The (010) surface of KAgGaAlO4 [Pc] was studied in DFT-r2SCAN, where its surface energy γ equals 1.0 J m⁻². Within DFT-r2SCAN, the (001) surface of RhSi [P21/c] (ending in Rh over Si) is found to have a surface energy γ of 1.6 J m⁻². the MoWZrO8 (0001) surface [P3m1, trigonal] was studied in r2SCAN+D4, where its surface energy γ equals 0.2 J m⁻². the NiAs-type AlP (11-20) surface (AlP-terminated, with AlP beneath) was studied in DFT-r2SCAN, where its surface energy γ equals 0.8 J m⁻². Within DFT-PBEsol, the ZnCaBaAs2 (110) surface [Cmc21, orthorhombic] (16.7 Å film) is found to have a surface energy γ of 0.9 J m⁻². Within DFT-r2SCAN, the (001) surface of Hf2Ti3Si4 [P41212] is found to have a surface energy γ of 2.4 J m⁻². the α-Al2BaGe2 (001) surface (Ba-terminated, with Ge beneath) was studied in DFT-r2SCAN, where its surface energy γ equals 0.8 J m⁻². the Ti2Si (110) surface [I4/mcm, tetragonal] was studied in DFT-r2SCAN, where its surface energy γ equals 2.7 J m⁻². Within DFT-r2SCAN, the Al2Ga2Pr (103) surface [I4/mmm, tetragonal] is found to have a surface energy γ of 0.8 J m⁻². the Sn2ZnHgP4 (100) surface [I-42m, tetragonal] was studied in DFT-r2SCAN, where its surface energy γ equals 0.7 J m⁻². the ZnCd4Se5 (11-20) surface [R3m, rhombohedral] was studied in r2SCAN+rVV10, where its surface energy γ equals 0.5 J m⁻². Within DFT-r2SCAN, the PbAg2GeS4 (100) surface [Ama2, orthorhombic] is found to have a surface energy γ of 0.2 J m⁻². The (100) surface of LiMgPtSb [F-43m] was studied in r2SCAN+rVV10, where its surface energy γ equals 0.7 J m⁻². Within DFT-r2SCAN, the Ge4TeO11 (110) surface [P-1, triclinic] is found to have a surface energy γ of 1.1 J m⁻². Within DFT-r2SCAN, the Zr4HfN5 (310) surface [I4/m, tetragonal] is found to have a surface energy γ of 1.6 J m⁻². Within DFT-r2SCAN, the (100) surface of LaInF6 [Fm-3m] (ending in F over LaInF4) is found to have a surface energy γ of 0.6 J m⁻². Within DFT-r2SCAN, the CoMgLa2 (001) surface [C2/m, monoclinic] (La-terminated, with Mg beneath) is found to have a surface energy γ of 0.6 J m⁻². Within r2SCAN+rVV10, the (213) surface of AgCuI2 [I-42d] is found to have a surface energy γ of 0.2 J m⁻². The (11-2) surface of Cu3In2GaSe6 [C2] was studied in DFT-r2SCAN, where its surface energy γ equals 0.4 J m⁻². Within DFT-r2SCAN, the alpha-Si3N4 (10-11) surface (remark: may be polar) is found to have a surface energy γ of 3.0 J m⁻². Measurements on Si3N4 (phase not stated) find a mean surface energy of 1.8 J/m² (clean powder). the rutile-type NiF2 (110) surface (F-terminated, with Ni2F2 beneath) was studied in r2SCAN+U, where its surface energy γ equals 0.8 J m⁻². the GaCuGeTe4 (112) surface [I-4, tetragonal] was studied in r2SCAN+rVV10 (remark: may be polar), where its surface energy γ equals 0.5 J m⁻². Within MEAM (force field), the Cu5Pt (001) surface [P2/m, monoclinic] (18.7 Å film) is found to have a surface energy γ of 1.1 J m⁻². Within DFT-r2SCAN, the (230) surface of Sc5Rh2In4 [Pbam] is found to have a surface energy γ of 1.4 J m⁻². the chondrodite Mg5Si2O8F2 (001) surface (O-terminated, with MgO beneath) was studied in DFT-r2SCAN, where its surface energy γ equals 1.7 J m⁻². Within r2SCAN+rVV10, the (01-18) surface of Ca2IrB [R3m] is found to have a surface energy γ of 1.1 J m⁻². Within DFT-PBEsol, the Sn3In3Au3Pd (11-20) surface [P3m1, trigonal] (8.9 Å film) is found to have a surface energy γ of 0.8 J m⁻². The (0001) surface of Ba23HgSb8(BO3)8 [P3m1] was studied in DFT-r2SCAN (remark: may be polar), where its surface energy γ equals 0.7 J m⁻². Within DFT-r2SCAN, the ZrSiSe (001) surface [P4/nmm, tetragonal] is found to have a surface energy γ of 0.1 J m⁻². Within r2SCAN+rVV10, the CaBaPH (11-20) surface [R3m, rhombohedral] is found to have a surface energy γ of 0.6 J m⁻². the ZnAu4Hf (100) surface [C2/m, monoclinic] (Au-terminated, with Au and HfZn beneath) was studied in DFT-r2SCAN, where its surface energy γ equals 1.4 J m⁻². Within DFT-r2SCAN, the (110) surface of ZnBeO2 [I-42d] is found to have a surface energy γ of 1.3 J m⁻².